Simulation summary

GGA-PBEsol gives MnTiF6 (R-3) a conventional cell volume (hexagonal axes) of 348.8 Å³, a number of formula units Z of 3 and a volume per atom of 14.53 Å³.